Within HSE06+SOC, holes in orthorhombic Y2TeS2 (Immm) is found to have a S at carrier concentration 1e+18 cm⁻³ and T = 600 K of 651 uV/K, a S at carrier concentration 1e+19 cm⁻³ and T = 600 K of 455 uV/K, a S at carrier concentration 1e+20 cm⁻³ and T = 600 K of 274 uV/K and a S at carrier concentration 1e+21 cm⁻³ and T = 600 K of 130 uV/K.

Within DD-RSH-CAM, the point defect V_O in inverse spinel MgGa2O4 (P4_122) (site 8d at 0.01 0.26 0.75) (remark: further charges may be stable) is found to have a (+1/+2) double donor level above the valence band of 4.15 eV, a (+1/+2) double donor level below the conduction band of 2.22 eV, a (0/+1) donor level above the valence band of 4.19 eV and a donor ionization energy (0/+1) of 2.17 eV.

Pt3In2Bi (Cmcm) was studied in r²SCAN, where its CIE L* equals 80, its CIE 1976 a* coordinate equals 2, its CIELAB b* equals 3 and its chroma in the CIE L*a*b* colour space equals 4.

Within r²SCAN, monoclinic Ga2Se3 is found to have a 1D RMS atomic displacement (Ga, 0 K) of 4.5 pm, a 1D RMS atomic displacement (Ga, 300 K) of 10.6 pm, a 1D RMS atomic displacement (Se, 0 K) of 4.5 pm and a 1D RMS atomic displacement (Se, 300 K) of 10.9 pm.

BaMgGeSe4 (P21/m) was studied in r²SCAN+rVV10, where its formation energy relative to the convex hull equals 94 meV per atom, its cohesive energy Ec equals 3.91 eV per atom and its volumetric mass density equals 4.75 g/cm3.

Sr2CdIrO6 (P21/c) was studied in r²SCAN shifted to the HSE06 gap, where its index of refraction at 36° to the a-axis for a wavelength of 589 nm equals 2.74, its n(589 nm) at 15° from c equals 2.75 and its index of refraction at 589 nm along a principal axis tilted 26° from b equals 2.96.

orthorhombic Nb3V2Rh (Cmmm) was studied in r²SCAN, where its mean Nb Bader volume equals 16.4 Å3, its mean V Bader volume equals 12.7 Å3 and its mean Rh Bader volume equals 19.6 Å3.

monoclinic SnRuTe (P2_1/c) was studied in r²SCAN, where its E_form equals -0.26 eV per atom.

Within r²SCAN+rVV10, orthorhombic KCu2Br2Cl (Cmcm) is found to have an energy separation between the two highest valence bands of 0.00 eV.

Lu(SeO3)Cl (Pnma) was studied in r²SCAN, where its Lu root mean square displacement (1D RMSD) at 298 K equals 0.085 Å, its Se root mean square displacement (1D RMSD) at 298 K equals 0.093 Å, its Cl root mean square displacement (1D RMSD) at 298 K equals 0.139 Å and its O root mean square displacement (1D RMSD) at 298 K equals 0.120 Å.

orthorhombic Rb2PtI5 (Cmmm) was studied in r²SCAN+rVV10, where its orbital-resolved DOS at EF for Pt 5d (eV⁻¹ per Pt atom) equals 0.23 and its orbital-resolved DOS at EF for I 5p (eV⁻¹ per I atom) equals 0.074.

tetragonal IrAl5 (I4/mcm) was studied in r²SCAN, where its mean Ir Bader volume equals 41.2 Å3 and its mean Al Bader volume equals 11.7 Å3.